Calculated properties

Cs5AuP2 (P63/mmc) | r2SCAN+rVV10 | mean Bader charge (Cs): 0.68 e | mean Bader charge (Au): -0.65 e | mean Bader charge (P): -1.36 e